At the DFT-r2SCAN level, Y₂Nd₂Ba₃O₉ (R32) (remark: 4f moments left out) shows a magnetization M of 0.00 Bohr magnetons per atom.